Calculations on Zr₂Sc (Cmcm, no. 63) with anisotropic Eliashberg theory in r2SCAN yield an anisotropic Eliashberg Tc (r2SCAN, with any spin-orbit correction) of 0.5 K.